Calculated properties

Formula & Symmetry & Case & Method & Remark & Result \\
\hline
tetragonal SrBe$_2$N$_2$ & I4/mcm & beryllium-site vacancy & r2SCAN with HSE06 band edges & - & zero-phonon line for electron capture in charge state 0 1.62 eV; Franck-Condon shift d$_{FC}$ for capture of an electron by a center of charge 0 0.54 eV; mean phonon energy ħω for electron capture at q = 0 58 meV; Huang–Rhys factor (lower bound) for electron capture in the 0 charge state 9.2; classical electron capture barrier ΔE$_b$ (initial charge 0) 0.55 eV; free-to-bound emission peak (radiative electron capture, initial q = 0) 1.09 eV \\
β-antimony trioxide & - & iron at the antimony position & r2SCAN with HSE06 band edges & further charges may be stable & zero-phonon line for electron capture in charge state 0 1.87 eV; Franck-Condon shift d$_{FC}$ for capture of an electron by a center of charge 0 1.45 eV; mean phonon energy ħω for electron capture at q = 0 60 meV \\
alpha-Mg2V2O7 & P21/c & F on O's site, site 4e at 0.32 0.63 0.65 & r2SCAN with HSE06 band edges & further charges may be stable & zero-phonon transition energy for hole capture by the q = 0 defect 2.74 eV; structural relaxation energy after a defect of charge 0 captures a hole 1.04 eV; average phonon energy for hole capture in charge state 0 80 meV; Huang–Rhys factor (lower bound) for hole capture in the 0 charge state 13.1; classical hole capture barrier (q = 0) 0.69 eV; peak emission energy E$_{em}$ for hole capture at charge 0 (if radiative) 1.69 eV \\
cubic zinc rhodium oxide & Fd-3m & vanadium at the rhodium position & r2SCAN with HSE06 band edges & - & zero-phonon line for electron capture in charge state +1 1.61 eV; Franck-Condon shift d$_{FC}$ for capture of an electron by a center of charge +1 0.28 eV; mean phonon energy ħω for electron capture at q = +1 62 meV; Huang–Rhys factor (lower bound) for electron capture in the +1 charge state 4.5; free-to-bound emission peak (radiative electron capture, initial q = +1) 1.33 eV \\
orthorhombic AgBi$_2$InS$_5$ & Cmc2$_1$ & bismuth-on-silver antisite & r2SCAN with HSE06 band edges & - & zero-phonon transition energy for hole capture by the q = -4 defect 1.23 eV; structural relaxation energy after a defect of charge -4 captures a hole 0.26 eV; average phonon energy for hole capture in charge state -4 19 meV; Huang–Rhys factor (lower bound) for hole capture in the -4 charge state 13.6; classical hole capture barrier (q = -4) 0.93 eV; peak emission energy E$_{em}$ for hole capture at charge -4 (if radiative) 0.98 eV \\
trigonal BaMg$_2$P$_2$ & P-3m1 & carbon at the phosphorus position & r2SCAN+rVV10 with HSE06 band edges & - & zero-phonon line for electron capture in charge state 0 0.99 eV; Franck-Condon shift d$_{FC}$ for capture of an electron by a center of charge 0 0.37 eV; mean phonon energy ħω for electron capture at q = 0 32 meV; Huang–Rhys factor (lower bound) for electron capture in the 0 charge state 11.4; classical electron capture barrier ΔE$_b$ (initial charge 0) 0.26 eV; free-to-bound emission peak (radiative electron capture, initial q = 0) 0.62 eV \\
rhombohedral barium nitride hydride & R-3m & strontium at the barium position & r2SCAN with HSE06 band edges & - & zero-phonon line for electron capture in charge state +4 1.43 eV; Franck-Condon shift d$_{FC}$ for capture of an electron by a center of charge +4 1.08 eV \\
triclinic K$_2$Zn(H$_2$P$_2$O$_7$)$_2$·2H$_2$O & P-1 & nitrogen at the oxygen position, 2i site at (0.24, 0.49, 0.83) & r2SCAN with HSE06 band edges & - & zero-phonon line for electron capture in charge state 0 4.53 eV; Franck-Condon shift d$_{FC}$ for capture of an electron by a center of charge 0 1.74 eV; mean phonon energy ħω for electron capture at q = 0 150 meV; classical electron capture barrier ΔE$_b$ (initial charge 0) 1.12 eV; free-to-bound emission peak (radiative electron capture, initial q = 0) 2.79 eV; FWHM at room temperature of the luminescence from electron capture by a centre of charge 0 1.21 eV \\
tetragonal BaAl$_2$Te$_4$ & P4/nbm & nitrogen at the tellurium position & r2SCAN+rVV10 with HSE06 band edges & further charges may be stable & zero-phonon line for electron capture in charge state 0 1.65 eV; Franck-Condon shift d$_{FC}$ for capture of an electron by a center of charge 0 1.00 eV; mean phonon energy ħω for electron capture at q = 0 26 meV; classical electron capture barrier ΔE$_b$ (initial charge 0) 0.11 eV; free-to-bound emission peak (radiative electron capture, initial q = 0) 0.65 eV; FWHM at room temperature of the luminescence from electron capture by a centre of charge 0 0.56 eV \\
monoclinic aluminum niobate & - & aluminum-site vacancy & r2SCAN with HSE06 band edges & further charges may be stable & zero-phonon line for electron capture in charge state -2 2.70 eV; Franck-Condon shift d$_{FC}$ for capture of an electron by a center of charge -2 1.15 eV; mean phonon energy ħω for electron capture at q = -2 66 meV; Huang–Rhys factor (lower bound) for electron capture in the -2 charge state 17.5; classical electron capture barrier ΔE$_b$ (initial charge -2) 0.52 eV; free-to-bound emission peak (radiative electron capture, initial q = -2) 1.54 eV \\
monoclinic potassium hexaiodotellurate & P2$_1$/c & strontium at the potassium position & r2SCAN+rVV10 with HSE06 band edges & further charges may be stable & zero-phonon transition energy for hole capture by the q = 0 defect 1.39 eV; structural relaxation energy after a defect of charge 0 captures a hole 0.66 eV; average phonon energy for hole capture in charge state 0 9 meV; Huang–Rhys factor (lower bound) for hole capture in the 0 charge state 70.3; classical hole capture barrier (q = 0) 0.20 eV; peak emission energy E$_{em}$ for hole capture at charge 0 (if radiative) 0.72 eV \\
InS & R3m & F on S's site, site 3a at 0 0 0.29 & r2SCAN+rVV10 with HSE06 band edges & further charges may be stable & zero-phonon transition energy for hole capture by the q = -1 defect 1.11 eV; structural relaxation energy after a defect of charge -1 captures a hole 0.40 eV; average phonon energy for hole capture in charge state -1 24 meV; Huang–Rhys factor (lower bound) for hole capture in the -1 charge state 16.8; classical hole capture barrier (q = -1) 0.32 eV; peak emission energy E$_{em}$ for hole capture at charge -1 (if radiative) 0.72 eV \\
monoclinic BaSF & C2/m & oxygen at the fluorine position & r2SCAN with HSE06 band edges & further charges may be stable & zero-phonon line for electron capture in charge state 0 2.69 eV; Franck-Condon shift d$_{FC}$ for capture of an electron by a center of charge 0 0.67 eV; mean phonon energy ħω for electron capture at q = 0 43 meV; Huang–Rhys factor (lower bound) for electron capture in the 0 charge state 15.8; classical electron capture barrier ΔE$_b$ (initial charge 0) 1.51 eV; free-to-bound emission peak (radiative electron capture, initial q = 0) 2.02 eV \\
monoclinic Sr$_4$Cu$_2$O$_7$ & P2$_1$/c & oxygen-site vacancy, 4e site (0.0, 0.51, 0.77) & r2SCAN with HSE06 band edges & further charges may be stable & zero-phonon transition energy for hole capture by the q = 0 defect 1.28 eV; structural relaxation energy after a defect of charge 0 captures a hole 0.29 eV; average phonon energy for hole capture in charge state 0 45 meV; Huang–Rhys factor (lower bound) for hole capture in the 0 charge state 6.4; classical hole capture barrier (q = 0) 0.84 eV; peak emission energy E$_{em}$ for hole capture at charge 0 (if radiative) 0.99 eV \\
monoclinic SrCa$_4$P$_8$ & C2/m & oxygen at the phosphorus position, 8j, frac. coords. 0.22 0.35 0.73 & r2SCAN with HSE06 band edges & - & zero-phonon line for electron capture in charge state 0 1.00 eV; Franck-Condon shift d$_{FC}$ for capture of an electron by a center of charge 0 0.46 eV; mean phonon energy ħω for electron capture at q = 0 37 meV; Huang–Rhys factor (lower bound) for electron capture in the 0 charge state 12.4; classical electron capture barrier ΔE$_b$ (initial charge 0) 0.16 eV; free-to-bound emission peak (radiative electron capture, initial q = 0) 0.54 eV \\
orthorhombic InGaAlSb$_3$ & Imm2 & gallium-site vacancy & r2SCAN+rVV10 with HSE06 band edges & - & zero-phonon transition energy for hole capture by the q = 0 defect 0.49 eV; structural relaxation energy after a defect of charge 0 captures a hole 0.23 eV; average phonon energy for hole capture in charge state 0 13 meV; Huang–Rhys factor (lower bound) for hole capture in the 0 charge state 18.3; classical hole capture barrier (q = 0) 0.07 eV \\
GaSe2 & P1 & Se vacancy, site 1a at 0.5 0.89 0.24 & r2SCAN+rVV10 with HSE06 band edges & From another starting structure this defect rearranged the whole cell, so a lower form exists, its energies are upper limits, and its levels may be wrong & zero-phonon transition energy for hole capture by the q = -1 defect 1.02 eV; structural relaxation energy after a defect of charge -1 captures a hole 0.52 eV; average phonon energy for hole capture in charge state -1 15 meV; Huang–Rhys factor (lower bound) for hole capture in the -1 charge state 35.0; classical hole capture barrier (q = -1) 0.12 eV; peak emission energy E$_{em}$ for hole capture at charge -1 (if radiative) 0.49 eV \\
orthorhombic cadmium germanium nitride & Pna2$_1$ & nitrogen self-interstitial & r2SCAN with HSE06 band edges & further charges may be stable & zero-phonon line for electron capture in charge state +2 1.20 eV; Franck-Condon shift d$_{FC}$ for capture of an electron by a center of charge +2 0.69 eV; mean phonon energy ħω for electron capture at q = +2 145 meV \\
melilite-type barium magnesium disilicate & - & aluminum at the magnesium position & r2SCAN with HSE06 band edges & - & zero-phonon transition energy for hole capture by the q = 0 defect 5.85 eV; structural relaxation energy after a defect of charge 0 captures a hole 1.54 eV; average phonon energy for hole capture in charge state 0 52 meV; Huang–Rhys factor (lower bound) for hole capture in the 0 charge state 29.6; classical hole capture barrier (q = 0) 3.03 eV; peak emission energy E$_{em}$ for hole capture at charge 0 (if radiative) 4.32 eV \\
SrZr(PO4)2 & P-1 & N on O's site, site 2i at 0.19 0.42 0.97 & r2SCAN with HSE06 band edges & - & zero-phonon line for electron capture in charge state 0 3.95 eV; Franck-Condon shift d$_{FC}$ for capture of an electron by a center of charge 0 1.41 eV; mean phonon energy ħω for electron capture at q = 0 72 meV; Huang–Rhys factor (lower bound) for electron capture in the 0 charge state 19.6; free-to-bound emission peak (radiative electron capture, initial q = 0) 2.54 eV \\
monoclinic Ag$_2$Ti$_4$O$_9$ & C2/m & fluorine at the oxygen position, 4i site at (0.48, 0, 0.14) & r2SCAN with HSE06 band edges & further charges may be stable & zero-phonon transition energy for hole capture by the q = 0 defect 2.60 eV; structural relaxation energy after a defect of charge 0 captures a hole 0.68 eV; average phonon energy for hole capture in charge state 0 84 meV; Huang–Rhys factor (lower bound) for hole capture in the 0 charge state 8.1; classical hole capture barrier (q = 0) 1.34 eV; peak emission energy E$_{em}$ for hole capture at charge 0 (if radiative) 1.92 eV \\